Crystal; Space group; Functional; Remark; Result
B2 MnNi; Pm-3m; r²SCAN; -; "highest magnetic moment on any atom 3.79 Bohr magnetons; saturation magnetic polarisation Js 2.25 T; absolute value of the spin polarization at EF 38 %; energy change from FM to the most stable non-FM ordering 141 meV per magnetic atom"
Cu3MoO6; Pa-3; r²SCAN; -; "highest magnetic moment on any atom 0.59 Bohr magnetons; saturation magnetic polarisation Js 0.00 T; energy change from FM to the most stable non-FM ordering -31 meV per magnetic atom"
VMoS4F; P1; r2SCAN+rVV10; the magnetic order is undecided; "highest magnetic moment on any atom 1.60 Bohr magnetons; saturation magnetic polarisation Js 0.07 T; absolute value of the spin polarization at EF 33 %"
PbNi2F9; P321; r²SCAN; -; "highest magnetic moment on any atom 1.92 Bohr magnetons; saturation magnetic polarisation Js 0.00 T; energy change from FM to the most stable non-FM ordering -28 meV per magnetic atom"